First-principles data

[r²SCAN+U] FeB₄O₇ (P2₁/m), T/K = 600: phonon frequency at 50% of cumulative κ_lat (grain size 100 nm) = 177 cm^-1, phonon frequency at 90% of cumulative κ_lat (grain size 100 nm) = 780 cm^-1
[DFT (r2SCAN)] SrBiO₂Cl (Cmcm), T/K = 300: phonon frequency at 50% of cumulative κ_lat (grain size 100 nm) = 61 cm^-1, phonon frequency at 90% of cumulative κ_lat (grain size 100 nm) = 382 cm^-1